First-principles data

formula	space group	method	unit cell volume [Å³]	number of formula units Z	volume per atom [Å³]
Zn4MgO5	Imm2	MACE-MPA-0 (machine-learned potential)	247.4	2	12.37